Calculated properties

sapphire (Al2O3), N_O-V_O complex / PBE0 / ε(4+/3+) − Ev 1.10 eV / ε(3+/2+) − Ev 1.40 eV / ε(2+/1+) − Ev 2.28 eV / ε(1+/0) − Ev 4.47 eV / ε(0/1-) − Ev 5.04 eV
Ga2S3 [Imm2], Cr_Ga / HSE06 / ε(0/1-) − Ev 1.08 eV / Ec − ε(0/1-) 1.51 eV
SrLaMgTaO6 [Pc], V_Sr / DD-RSH-CAM / ε(2+/1+) − Ev 1.90 eV / Ec − ε(2+/1+) 5.28 eV / ε(1-/2-) − Ev 2.29 eV / Ec − ε(1-/2-) 4.89 eV
RbSmO2 [R-3m], F_O / HSE06 (remark: further charges may be stable; 4f levels left out) / ε(1+/0) − Ev 4.90 eV / Ec − ε(1+/0) 0.03 eV
Bi2O2(TeO3) [Aem2], F on O's site, site 4c at 0.21 0.25 0.35 / HSE06 / ε(1+/1-) − Ev 2.88 eV / Ec − ε(1+/1-) 0.26 eV
NaBa4Sb3O12 [Im-3m], Mg_Na / r2SCAN with HSE06 band edges (remark: further charges may be stable) / ε(1+/0) − Ev 3.57 eV / Ec − ε(1+/0) 0.01 eV
Li5TaO5 [C2/m], Co on Li's site, site 4i at 0.29 0 0.15 / HSE06 / ε(0/1-) − Ev 4.78 eV / Ec − ε(0/1-) 0.59 eV
MgHfN2 [I41/amd], Nb_Hf / HSE06 (remark: further charges may be stable) / ε(1+/0) − Ev 1.78 eV / Ec − ε(1+/0) 0.00 eV
BaGeTeO6 [P312], N_O / DD-RSH-CAM / ε(1+/0) − Ev 2.95 eV / Ec − ε(1+/0) 4.11 eV / ε(0/1-) − Ev 4.57 eV / Ec − ε(0/1-) 2.49 eV
BN [F-43m], Mg_B-V_B complex / PBE0 (remark: Mg_B–v_B can rearrange into a lower defect) / ε(1-/2-) − Ev 2.93 eV / ε(2-/3-) − Ev 3.23 eV
YAg2GaS4 [P1], Si_Ga, on the 1a site, fractional coordinates 0.97, 0.58, 0.57 / HSE06 / ε(1+/1-) − Ev 1.30 eV / Ec − ε(1+/1-) 0.45 eV
zincblende GaSb, Si_Sb-V_Sb complex / r²SCAN (remark: Si_Sb–v_Sb can rearrange into a lower defect) / ε(2+/0) − Ev -0.14 eV
Sr4Nb2O9 [P63/m], W_Nb / HSE06 / ε(1+/0) − Ev 3.99 eV / Ec − ε(1+/0) 1.43 eV / ε(0/1-) − Ev 4.34 eV / Ec − ε(0/1-) 1.08 eV
stannite-type Cu2ZnGeS4, F_S / r2SCAN with HSE06 band edges / ε(1+/1-) − Ev 0.85 eV / Ec − ε(1+/1-) 0.79 eV
CdZn2S3 [Cc], Cr_Zn, on the 4a site, fractional coordinates 0.0, 0.25, 0.5 / r2SCAN with HSE06 band edges / ε(2+/1+) − Ev 0.33 eV / Ec − ε(2+/1+) 2.49 eV / ε(1+/0) − Ev 1.16 eV / Ec − ε(1+/0) 1.66 eV / ε(0/1-) − Ev 2.61 eV / Ec − ε(0/1-) 0.21 eV
BaGeO3 [P212121], N on O's site, site 4a at 0.21 0.29 0.95 / r2SCAN with HSE06 band edges (remark: further charges may be stable) / ε(2+/1+) − Ev 1.13 eV / Ec − ε(2+/1+) 4.36 eV / ε(1+/0) − Ev 1.64 eV / Ec − ε(1+/0) 3.85 eV / ε(0/1-) − Ev 2.31 eV / Ec − ε(0/1-) 3.17 eV
KZn2(BO3)Cl2 [R32], N_O / HSE06 / ε(0/1-) − Ev 3.10 eV / Ec − ε(0/1-) 2.49 eV
K2NiF4-type Ca2SiO4, Fe_Ca / r2SCAN with HSE06 band edges / ε(2+/1+) − Ev 0.60 eV / Ec − ε(2+/1+) 5.53 eV / ε(1+/0) − Ev 2.40 eV / Ec − ε(1+/0) 3.73 eV / ε(0/1-) − Ev 4.40 eV / Ec − ε(0/1-) 1.72 eV
Zr5Ti7O24 [Pc], Nb_Ti, on the 2a site, fractional coordinates 0.35, 0.08, 0.75 / DD-RSH-CAM (remark: further charges may be stable) / ε(1+/0) − Ev 4.16 eV
galena (PbS) [Fm-3m], P_S / HSE06 / ε(0/1-) − Ev 0.00 eV / Ec − ε(0/1-) 0.81 eV
MgZnSe2 [Pmn21], Pr on Zn's site / r2SCAN+rVV10 with HSE06 band edges (remark: 4f levels left out) / ε(1+/0) − Ev 2.94 eV / Ec − ε(1+/0) 0.04 eV
sinoite (Si2ON2), P_O / r2SCAN with HSE06 band edges / ε(1+/0) − Ev 1.12 eV / Ec − ε(1+/0) 5.49 eV / ε(0/1-) − Ev 3.05 eV / Ec − ε(0/1-) 3.56 eV
luzonite-type In0.75Ga0.25As [P-43m], As_Ga / DD-RSH-CAM (remark: further charges may be stable) / ε(2+/1+) − Ev 0.40 eV / Ec − ε(2+/1+) 0.27 eV
BaZn(BO3)F [P-6], V_F / r2SCAN with HSE06 band edges / ε(1+/1-) − Ev 3.96 eV / Ec − ε(1+/1-) 1.51 eV